Simulation summary

compound; space group; theory; remark; result
Al2Ni; #71; PET-MAD-S 1.6 (machine-learned potential); doubtful: it relaxed to a cell whose proportions differ from the given one's by over 8%; "volume of the conventional unit cell 78.35 Å³; number of atoms in the cell 6"
zinc-blende InP; F-43m; DFT-PBE; -; "volume of the conventional unit cell 211.4 Å³; number of formula units Z 4"
Be2TlLiCl6; #15; r2SCAN+rVV10; -; volume of the unit cell (40 atoms) 960.8 Å³
zinc germanium dinitride; #166; PET-OMAD-S (machine-learned potential); -; "unit cell volume (hexagonal axes) 156.1 Å³; number of atoms in the cell 12"